First-principles data

InP(110)/AlAs(110) interface by r2SCAN+rVV10 with dielectric-dependent hybrid r2SCAN band edges (remark: this method missed its lab check) -> conduction band step from the substrate to the film -0.43 eV
Cu2O(111)/Sb2TeSe2(0001) interface by r2SCAN+rVV10 with HSE06 band edges -> conduction band step from the substrate to the film 1.52 eV
F-43m ZnTe(100) on F-43m GaSb(100), fit 2 by r2SCAN+rVV10 (remark: this method missed its lab check) -> conduction band step from the substrate to the film 0.86 eV [experiment: the interface of GaSb with ZnTe: conduction band offset 1.25 eV (in size, crystalline ZnTe on GaSb(110), photoemission)]
cubic CdS(110)/GaAs(110) interface by r2SCAN+rVV10 with dielectric-dependent hybrid r2SCAN band edges (remark: this method missed its lab check) -> conduction band step from the substrate to the film -0.39 eV
rhombohedral GeTe(11-20)/RuSb2(010) interface by r2SCAN+rVV10 with HSE06 band edges -> conduction band step from the substrate to the film 0.583 eV